First-principles data

formula & symmetry & system & theory & remark & result \\
\hline
BaHgO$_{2}$ & No. 166 & T = 300 K & DFT (r2SCAN) & - & phonon thermal conductivity along the a axis 6.0 W/mK; lattice thermal conductivity along the b axis 6.0 W/mK; lattice thermal conductivity along the c axis 9.9 W/mK \\
In$_{2}$CrS$_{4}$ & No. 74 & T = 300 K & DFT (r2SCAN) & - & lattice thermal conductivity 4.5 W/mK; lattice thermal conductivity without isotope scattering 4.5 W/mK; κ$_{ph}$ with boundary scattering for 100 nm grains 2.5 W/mK; phononic thermal diffusivity 2.6 mm²/s; isochoric heat capacity Cv 1.75 MJ/(m³ K); anharmonic phonon linewidth as a percentage of phonon frequency (weighted by heat capacity) 2.2 \\
SrAuScS$_{3}$ & No. 11 & T = 600 K & DFT (r2SCAN) & metallic, and in good metals electrons carry most of the heat; the lattice part leaves out scattering by electrons, so may be too high & lattice thermal conductivity 1.1 W/mK; lattice thermal conductivity without isotope scattering 1.1 W/mK; κ$_{ph}$ with boundary scattering for 100 nm grains 0.98 W/mK; phononic thermal diffusivity 0.57 mm²/s; isochoric heat capacity Cv 1.85 MJ/(m³ K); anharmonic phonon linewidth as a percentage of phonon frequency (weighted by heat capacity) 5.7 \\
perovskite KCuF$_{3}$ & No. 140 & T = 300 K & DFT (r2SCAN) & - & phonon thermal conductivity along the a axis 1.7 W/mK; lattice thermal conductivity along the b axis 1.7 W/mK; lattice thermal conductivity along the c axis 2.6 W/mK \\
Mg$_{2}$BN$_{2}$Cl & No. 61 & T = 600 K & DFT (r2SCAN) & - & lattice thermal conductivity 1.6 W/mK; lattice thermal conductivity without isotope scattering 1.6 W/mK; κ$_{ph}$ with boundary scattering for 100 nm grains 1.5 W/mK; phononic thermal diffusivity 0.63 mm²/s; isochoric heat capacity Cv 2.56 MJ/(m³ K); anharmonic phonon linewidth as a percentage of phonon frequency (weighted by heat capacity) 6.6 \\
AgScSe$_{2}$ & No. 19 & T = 300 K & DFT (r2SCAN) & - & phonon thermal conductivity along the a axis 0.91 W/mK; lattice thermal conductivity along the b axis 0.64 W/mK; lattice thermal conductivity along the c axis 0.84 W/mK \\
tetragonal CsZn4As3 & P4/mmm & T = 300 K & DFT (r2SCAN) & - & phonon thermal conductivity along the a axis 2.0 W/mK; lattice thermal conductivity along the b axis 2.0 W/mK; lattice thermal conductivity along the c axis 0.62 W/mK \\
Al$_{2}$SiSe & No. 122 & T = 600 K & DFT (r2SCAN) & - & lattice thermal conductivity 8.2 W/mK; lattice thermal conductivity without isotope scattering 8.4 W/mK; κ$_{ph}$ with boundary scattering for 100 nm grains 5.0 W/mK; phononic thermal diffusivity 4.8 mm²/s; isochoric heat capacity Cv 1.70 MJ/(m³ K); anharmonic phonon linewidth as a percentage of phonon frequency (weighted by heat capacity) 1.9 \\